formula & symmetry & functional & ideal solar cell efficiency η (thickness L = 0.5 μm, direct absorption) [%] \\
\hline
CrP5O15 & #11 & r²SCAN+U+rVV10 shifted to the HSE06 gap & 27.6 \\